Ga3Se2S in C2/m was studied in r2SCAN+rVV10, where its average volume per atom equals 24.0 Å³ per atom.
Within r2SCAN, Co4TiY in No. 216 is found to have an average volume per atom of 14.0 Å³ per atom.